Computed values

- ThTeSe2 in P21/m: r2SCAN+rVV10 unit cell volume (Z = 2) 246.2 Å³
- rhombohedral Cl6KRb2Tl in No. 148: WC unit cell volume (hexagonal axes) 949.9 Å³, number of formula units Z 3
- orthorhombic Ga2IrSc in No. 63: r2SCAN+rVV10 volume of the unit cell 264.5 Å³, number of atoms in the cell 16
- BaAuZn2Pb in I4mm: DFT (PBEsol) cell volume V (Z = 2) 242.6 Å³
- rhombohedral Ga2N2Sr in No. 166: r2SCAN meta-GGA cell volume V (hexagonal axes, Z = 3) 215.5 Å³
- monoclinic Bi2Ge2Te5 in No. 8: DFT (PBE) cell volume V (18 atoms) 603.8 Å³
- monoclinic Pt3Ta in No. 11: AM05 unit-cell volume 244.2 Å³, number of formula units Z 4, volume per atom 15.26 Å³
- tetragonal BeO in No. 136: r2SCAN0 cell volume V (Z = 4) 55.92 Å³
- triclinic CdCu2PbS3Se in No. 1: DFT (PBEsol) volume of the conventional unit cell 178.7 Å³, number of atoms in the cell 8
- cubic CuGeLi2 in No. 216: rVV10 volume of the unit cell 219.0 Å³, number of atoms in the cell 16
- orthorhombic AgCu2Sn in No. 25: MACE-MPA-0 (machine-learned potential) unit cell volume 129.4 Å³, number of formula units Z 2
- GaAlSe2 in P-6m2: HSE06+D3 cell volume (8 atoms) 201.9 Å³, volume per atom 25.24 Å³
- tetragonal LiSbSe2 in No. 129: MACE-MPA-0+D3(BJ) (machine-learned potential) conventional cell volume 187.7 Å³, number of atoms in the cell 8
- tetragonal Co4Cu in No. 87: MACE-MPA-0 (machine-learned potential) unit cell volume 111.5 Å³, number of formula units Z 2
- monoclinic CuLa2Te4 in No. 11: r2SCAN+rVV10 conventional cell volume (14 atoms) 421.7 Å³
- orthorhombic Cd3MgS2Se2 in No. 42: r2SCAN+D3(BJ) cell volume 830.2 Å³, number of formula units Z 4
- orthorhombic ordered Zr0.5Ti1.5N in No. 38: DFT (PBEsol) unit cell volume 155.4 Å³, number of atoms in the cell 12
- orthorhombic CoCuHfRh in No. 47: r2SCAN meta-GGA unit cell volume (Z = 1) 55.40 Å³
- trigonal CsI6NaTh in No. 163: r2SCAN+rVV10 unit cell volume (18 atoms) 900.7 Å³, volume per atom 50.04 Å³
- Sr4SeO3 in Pm-3m: DFT (PBEsol) unit-cell volume (Z = 1) 167.1 Å³
- rhombohedral P2SeTe2 in No. 166: rev-vdW-DF2 unit-cell volume (hexagonal axes) 364.2 Å³, number of atoms in the cell 15
- orthorhombic I in Cmce: optB88-vdW unit cell volume 330.1 Å³, number of atoms in the cell 8, volume per atom 41.26 Å³
- triclinic O72TeW5Y36 in No. 2: r2SCAN meta-GGA unit cell volume 1540 Å³, number of formula units Z 1
- rhombohedral F48Hf8NiZn7 in No. 148: PBE0 unit cell volume (hexagonal axes, 192 atoms) 3133 Å³
- Zr2SnPtS8 in C2/m: PET-OMAD-S (machine-learned potential) conventional cell volume (24 atoms) 522.1 Å³, volume per atom 21.75 Å³
- tetragonal Ag2CaGe2 in No. 139: r2SCAN meta-GGA cell volume V 203.6 Å³, number of atoms in the cell 10, volume per atom 20.36 Å³
- trigonal CNbSnZr in No. 164: PET-MAD-S 1.6 (machine-learned potential) volume of the unit cell 136.6 Å³, number of formula units Z 2
- tetragonal FeMn2Si6 in No. 123: r2SCAN meta-GGA unit cell volume 113.6 Å³, number of formula units Z 1
- RhTaO4 in Cmmm: DFT-LDA cell volume 129.8 Å³, number of atoms in the cell 12, volume per atom 10.82 Å³
- monoclinic AsCa3P2S3Y3 in No. 8: r2SCAN meta-GGA unit cell volume (Z = 2) 567.5 Å³
- VFeCoGa in F-43m: MS1 unit cell volume (Z = 4) 184.8 Å³, volume per atom 11.55 Å³
- monoclinic MgO6V2 in No. 12: PET-OMAD-S (machine-learned potential) unit cell volume (Z = 2) 236.0 Å³